First-principles data

[PET-MAD-S 1.6 (machine-learned potential)] CsAu2Cl3 (Cmcm, No. 63): volume of the unit cell (24 atoms) = 715.4 Å³
[PET-OMat-S (machine-learned potential)] FePtPd14 (Amm2, No. 38): volume of the unit cell (32 atoms) = 485.2 Å³